DFT results

| Crystal | Space group | Theory | Remark | Result |
|---|---|---|---|---|
| ZrSi3O8 | P2/m | SevenNet-l3i5 (machine-learned potential) | - | volume of the unit cell (Z = 1) 110.9 Å³ |
| LaAgSSe | R-3m | PBEsol | - | volume of the unit cell (hexagonal axes) 583.9 Å³; number of formula units Z 6; volume per atom 24.33 Å³ |
| NbPt2Co | P4/mmm | PBEsol | - | volume of the unit cell 56.78 Å³; number of atoms in the cell 4 |
| Sn5Ge2Si5 | Pmm2 | PBEsol | - | volume of the unit cell (12 atoms) 312.9 Å³ |
| Mn3CoSn4 | P4/mmm | MACE-MPA-0 (machine-learned potential) | doubtful: it relaxed to a cell whose proportions differ from the given one's by over 8% | volume of the unit cell (8 atoms) 144.9 Å³; volume per atom 18.11 Å³ |
| In2Ti2O7 | Fd-3m | r²SCANh | - | volume of the unit cell (Z = 8) 973.3 Å³ |
| K2Pb2O3 | I2_13 | MACE-MPA-0 (machine-learned potential) | - | volume of the unit cell 644.8 Å³; number of formula units Z 4 |
| Cu2CdGeTe4 | I-42m | PET-OMat-S+D3(BJ) (machine-learned potential) | - | volume of the unit cell (Z = 2) 450.6 Å³ |